| Formula | Space group | Functional | Result |
|---|---|---|---|
| TlHF$_{2}$ | #140 | GGA-PBEsol | unit cell volume 242.3 Å³; number of formula units Z 4; volume per atom 15.15 Å³ |
| Ru$_{2}$Ge$_{3}$ | #139 | PET-OMat-S (machine-learned potential) | unit cell volume 149.2 Å³; number of formula units Z 2; volume per atom 14.92 Å³ |
| W$_{6}$Cr$_{7}$ | #166 | GGA-PBE | cell volume (hexagonal axes, 39 atoms) 536.2 Å³ |
| ThNiBN | #129 | r²SCAN+rVV10 | volume of the unit cell 100.1 Å³; number of formula units Z 2 |
| Zr2CN | C2/m | GGA-PBE | unit-cell volume (16 atoms) 201.8 Å³ |
| Pd8SnGe | C2/m | HSE03 | conventional cell volume 333.7 Å³; number of formula units Z 2 |
| V$_{2}$Ru$_{3}$Ir$_{3}$ | #166 | MACE-MPA-0 (machine-learned potential) | cell volume V (hexagonal axes, Z = 3) 337.0 Å³ |
| TiNbMg | #44 | r²SCAN | unit-cell volume (Z = 2) 110.9 Å³ |
| Zn$_{2}$CdTe$_{3}$ | #36 | HSE | volume of the conventional unit cell (Z = 4) 743.1 Å³ |
| ZnSiN$_{2}$ | #160 | MS2 | unit cell volume (hexagonal axes) 124.8 Å³; number of atoms in the cell 12 |
| ZnHfNb2O8 | P2 | r²SCAN | cell volume (12 atoms) 139.1 Å³ |
| GaZr$_{3}$N$_{4}$ | #221 | r²SCAN | unit cell volume (Z = 1) 94.72 Å³ |
| Ca(BF4)2 | P4/nnc | r²SCAN | cell volume 299.9 Å³; number of formula units Z 2 |
| Ga$_{3}$AsP$_{2}$O$_{12}$ | #5 | SevenNet-0+D3(BJ) (machine-learned potential) | unit cell volume (36 atoms) 477.7 Å³ |
| BaB2C2 | I4/mcm | r²SCAN | cell volume V 266.0 Å³; number of atoms in the cell 20; volume per atom 13.30 Å³ |
| V3Cr5 | P4/mmm | r²SCAN | conventional cell volume 95.13 Å³; number of formula units Z 1 |